First-principles data

## trigonal SrV2PdO8 (space group P-3)
HSE06 results
unit cell volume: 166.1 Å³
number of atoms in the cell: 12